First-principles data

Cs2NaAmCl6 in Fm-3m by r2SCAN+rVV10 shifted to the HSE06 gap -> zero-frequency electronic refractive index 1.64, clamped-ion dielectric permittivity ε(∞) 2.69, n at 589 nm 1.66, reciprocal dispersive power 39, optical absorption edge at 1 μm⁻¹ (direct transitions only) 3.11 eV, calculated absorption onset energy minus bandgap 0.10 eV
cadmium(II) telluride in No. 136 by B3PW91 -> calculated VBM–CBM gap 1.9 eV [observed: CdTe (zincblende, F-43m): band gap 1.43 eV (298 K)]
Ca2RuO4 in P21/c by r²SCAN -> theoretical density 4.63 g/cm3, energy relative to the most stable decomposition products 24 meV/atom, E_coh 5.50 eV per atom, D(E_F) 0.26 per eV per atom
Rb2USb2S6 in C2/m by r2SCAN+rVV10 -> formation energy per atom -1.1 eV per atom
Ti2Bi in No. 63 by r²SCAN -> resistivity–mean free path product along the worst axis 30.1 ×10⁻¹⁶ Ω m²
gadolinium orthoaluminate in No. 167 by r2SCAN shifted to the HSE06 gap -> zero-frequency electronic refractive index 1.94, clamped-ion dielectric permittivity ε(∞) 3.75, n at 589 nm 1.96, long-wavelength Δn 0.038, birefringence at a wavelength of 589 nm 0.039, reciprocal dispersive power 62
KRbNaHoF6 in No. 129 by r²SCAN (remark: doubtful: it includes the strain energy of another functional's geometry) -> energy relative to the F-43m ordering 57.20 meV/atom
cubic TiIr3 (110) deposited on orthorhombic Ca2SnO4 (101) by r2SCAN+rVV10 with HSE06 band edges (remark: this method failed a lab check: a barrier's change between two metals on one substrate) -> Schottky barrier Φ_n 1.78 eV, Schottky barrier Φ_p 2.69 eV